r2SCAN predicts that TiCrAlC (P3̄m1, no. 164) has a unit cell volume of 98.60 Å³ and a number of formula units Z of 2. r2SCAN gives TiB (Pnma) a unit cell volume (Z = 4) of 84.74 Å³. MACE-MPA-0 (machine-learned potential) gives ScCdInC₂ (P4̄m2, no. 115) a volume of the unit cell (Z = 1) of 87.54 Å³ and a volume per atom of 17.51 Å³. r2SCAN gives Nb₉Pt₄Ga (I4/mcm, no. 140) a unit cell volume of 950.9 Å³ and a number of formula units Z of 4. HSEsol gives NaYSiS₄ (Ama2, no. 40) a cell volume V (28 atoms) of 586.9 Å³. PBEsol gives CoAg₈ (I4/mmm, no. 139) a unit cell volume of 288.9 Å³ and a number of atoms in the cell of 18. AM05 gives Ag2TiF6 (P-31m) a cell volume V (Z = 1) of 132.1 Å³. SevenNet-0 (machine-learned potential) predicts that Li₂TaNbP₂Cl₂ (P6̄m2, no. 187) has a unit cell volume of 389.2 Å³, a number of formula units Z of 3 and a volume per atom of 16.22 Å³. HSE06 predicts that AgCu₂ (P6₃/mmc, no. 194) has a cell volume (6 atoms) of 84.79 Å³. r2SCAN+rVV10 predicts that Rb2TeS2 (Pmmn) has a unit-cell volume of 314.7 Å³ and a number of atoms in the cell of 10. r2SCAN gives Ti₆C₂N (P4₂/mnm, no. 136) a volume of the conventional unit cell (18 atoms) of 230.9 Å³. PET-OMat-S (machine-learned potential) gives ordered Na₀.₅Li₀.₅CuSe (P4mm, no. 99) a cell volume V (6 atoms) of 108.1 Å³.